Simulation summary

When Bi2 Mg1 O6 Ti1 in #14 is calculated with r2SCAN meta-GGA, the nearest neighbours (Ti–O) is 1.98 Å, the nearest neighbours (Mg–O) is 2.08 Å and the nearest neighbours (Bi–O) is 2.27 Å.
We ran r2SCAN+rVV10 on O8 Pd1 S2 in #12 and found that its nearest neighbours (S–O) is 1.42 Å and its nearest neighbours (Pd–O) is 2.00 Å.
We ran r2SCAN meta-GGA on Ag1 Co1 Sc2 in #123 and found that its nearest neighbours (Sc–Co) is 2.73 Å and its nearest neighbours (Sc–Ag) is 2.98 Å.
When Y3AlTiS7 in P63 is calculated with r2SCAN meta-GGA, the nearest neighbours (Al–S) is 2.24 Å, the nearest neighbours (Ti–S) is 2.51 Å and the nearest neighbours (Y–S) is 2.76 Å.
When Ag1 Ce1 Se3 Sr1 in #63 is calculated with r2SCAN+rVV10, the nearest neighbours (Ag–Se) is 2.62 Å, the nearest neighbours (Ce–Se) is 3.00 Å and the nearest neighbours (Sr–Se) is 3.10 Å.
When Au1 Ca2 Pd1 in #123 is calculated with r2SCAN meta-GGA, the nearest neighbours (Ca–Pd) is 3.05 Å and the nearest neighbours (Ca–Au) is 3.11 Å.
We ran r2SCAN meta-GGA on CrMnIrGe in F-43m and found that its nearest neighbours (Cr–Ge) is 2.61 Å, its nearest neighbours (Cr–Mn) is 2.61 Å and its nearest neighbours (Mn–Ir) is 2.61 Å.
We ran r2SCAN meta-GGA on Ag2 Mg3 Sc1 in #26 and found that its nearest neighbours (Mg–Ag) is 2.76 Å and its nearest neighbours (Sc–Ag) is 2.89 Å.
We ran r2SCAN meta-GGA on Ba4 Ga6 O12 S1 in #217 and found that its nearest neighbours (Ga–O) is 1.83 Å, its nearest neighbours (Ba–O) is 2.65 Å and its nearest neighbours (Ba–S) is 3.12 Å.
We ran r2SCAN+rVV10 on KTlZrTe3 in P21/m and found that its nearest neighbours (Zr–Te) is 2.79 Å, its nearest neighbours (Tl–Te) is 3.26 Å and its nearest neighbours (K–Te) is 3.48 Å.
When Na2 Se6 Sr2 U1 in #12 is calculated with r2SCAN+rVV10, the nearest neighbours (U–Se) is 2.69 Å, the nearest neighbours (Na–Se) is 2.98 Å and the nearest neighbours (Sr–Se) is 3.05 Å.
We ran r2SCAN+rVV10 on Br8 Na1 Sb1 Sn2 in #10 and found that its nearest neighbours (Sb–Br) is 2.80 Å, its nearest neighbours (Sn–Br) is 2.85 Å and its nearest neighbours (Na–Br) is 2.90 Å.